At the HSE06 level, a N–Cl defect pair (NO–ClO) in monoclinic ZrO2 in #14 shows a metastable (4+/3+) thermodynamic transition level above the valence band edge of 1.24 eV, a metastable (4+/3+) thermodynamic transition level below the conduction band edge of 3.97 eV, a metastable (+/0) thermodynamic transition level above the valence band edge of 1.53 eV and a metastable (+/0) thermodynamic transition level below the conduction band edge of 3.67 eV.

According to r2SCAN, SrMgZnF6 in P-31c has a me* (∥ ab) of 0.55 m₀ and an electron effective mass along the c axis of 0.58 m₀.

According to r²SCAN+rVV10, Ag2TeSeS2 in #9 has a m*h,b of 0.77 m₀, an effective mass of holes in a direction inclined at 2° to [101] of 1.6 m₀ and an effective mass of holes in a direction inclined at 8° to [10−1] of 2.9 m₀.

At the BLYP level, Na2H2I3Br in Fmm2 (remark: doubtful) shows a harmonic mean of the directional hole effective masses of 0.727 m₀.

At the r2SCAN level, AlLa4 in #12 shows a net magnetic moment μ of 0.1 μB/atom.

According to PBEsol, with independent particles, Sc3As2S in #71 (gap: HSE06, wavelength: 365, period: 100, width: 30, height: 150) has a thin-film refractive index (n) at λ = 365 nm of 2.81 and a film extinction coefficient at 365 nm of 2.05.

According to r2SCAN, Ca2Ni3Ga4 in Fmmm has an ε2 at 3 eV excluding the intraband (Drude) term of 11 and an ε2 at 5 eV excluding the intraband (Drude) term of 5.1.

At the r2SCAN level, AgPt in P4/nmm shows a lowest optical phonon frequency at Γ (imaginary shown as negative) of 74.84 cm-1, a phonon-limited basal-plane resistivity at 300 K of 8.513 uOhm cm, a ρph(300 K) along c of 13.25 uOhm cm, a λ of 0.297 and an electron mean free path at 300 K of 12.05 nm.

According to r2SCAN, TiTaFe4SnGe in P4/mmm has a B0 of 149 GPa.

At the r2SCAN level, NbHfSrNaO6 in #216 (+3% (001) biaxial strain, out-of-plane dimension fixed) shows a strain-induced change in total energy of 31.12 meV atom⁻¹ and an average of the two in-plane principal stresses (tension taken as positive) of 12.04 GPa.

At the r2SCAN level, Cu4Nb5Si4(001) surface in #87 (Cu4Nb5Si4 termination above Cu4Nb5Si4) shows an E_vac − EF of 4.3 eV.

At the r2SCAN level, LiNbO3-type ZnSnO3 in R3c (+0.75% uniaxial strain along [0001]) shows a static dielectric constant κ of 16.